Compound; Symmetry; Method; Al-site bond length averaged over the 5 nearest neighbours [Å]
AlTeS; P21/c, No. 14; DFT (r2SCAN); 2.457